First-principles data

Formula & Symmetry & Case & Functional & Result & measured \\
\hline
monoclinic strontium gallate & P2₁/c & - & r2SCAN+D4 & low-frequency dielectric constant 9.7 & static permittivity = 9.2 (ceramic, microwave frequency, sintered at 1275 C) \\
Ga2SnO4 & Ama2 & holes & r2SCAN+SOC & Seebeck coefficient at 600 K and a carrier concentration of 1e+18 cm⁻³ 787 uV/K; Seebeck coefficient at 600 K and a carrier concentration of 1e+19 cm⁻³ 589 uV/K; Seebeck coefficient at 600 K and a carrier concentration of 1e+20 cm⁻³ 390 uV/K; Seebeck coefficient at 600 K and a carrier concentration of 1e+21 cm⁻³ 192 uV/K & - \\
bonattite (CuSO₄·3H₂O) & - & - & HSE06 & calculated band gap Eg 4.31 eV & - \\
rhombohedral Mg₃Ag₄In & R3̄m & - & r2SCAN & imaginary dielectric function ε2 (interband only) at 0.5 eV 43; imaginary dielectric function ε2 (interband only) at 0.75 eV 20; imaginary dielectric function ε2 (interband only) at 1 eV 8.2; imaginary dielectric function ε2 (interband only) at 1.25 eV 7.0; imaginary dielectric function ε2 (interband only) at 1.5 eV 9.6; imaginary dielectric function ε2 (interband only) at 2 eV 22 & - \\